With PBE+D3(BJ), we obtain for a free-standing 2D crystal of indium gallium selenide InGaSe₃ (R3m) (2 monolayers) a cleaving energy of 0.4 J/m².

Calculations on a free-standing 2D crystal of In₂Ga₂S₃Te (Cm) (1 monolayer) with PBE+D3(BJ) yield a cleaving energy of 0.3 J/m².